Calculations on trigonal VMnRbBr6 (P312) with DFT-PBEsol (remark: another spin order may be lower) yield a net moment per formula unit of 7.00 μB. Calculations on orthorhombic CdAuCs (Imm2) with r²SCANh yield a net moment per formula unit of 0.00 μB. Calculations on cubic SnOs2Th (Fm-3m) with DFT-r2SCAN yield a net moment per formula unit of 0.00 μB. With r²SCAN+rVV10, we obtain for trigonal Zr2NaSe3Br3 (P31m) a net moment per formula unit of 0.00 μB. Calculations on perovskite CrTlO3 with r²SCAN+U yield a net moment per formula unit of 0.00 μB. Calculations on Ce2FeGe4 (Amm2) with DFT-r2SCAN (remark: another spin order may be lower) yield a net moment per formula unit of 2.01 μB. Calculations on trigonal Mn2SrP2 (P-3m1) with r²SCAN+rVV10 yield a net moment per formula unit of 0.00 μB. Calculations on cubic Mg3VSe4 (P-43m) with mBEEF (remark: another spin order may be lower) yield a net moment per formula unit of 3.00 μB.